DFT results

Mg2Y3Sc (space group P4/mmm), +3% uniaxial strain along [100], other dimensions held; PET-OMAD-S (machine-learned potential); strain energy: 4.169 meV/atom; uniaxial stress (+ tensile, − compressive): 1.590 GPa